DFT results

HgCd2ZnS4 (space group Pmn21) by r2SCAN meta-GGA => conventional cell volume 382.9 Å³, number of atoms in the cell 16, volume per atom 23.93 Å³
Hf3MoC2N2 (space group P4mm) by DFT (PBE) => cell volume (Z = 1) 93.90 Å³
aluminium oxide (space group Pna21) by r2SCAN meta-GGA => unit cell volume 358.6 Å³, number of formula units Z 8
Nb3MoN4 (space group Pmm2) by r2SCAN meta-GGA => unit-cell volume (8 atoms) 85.28 Å³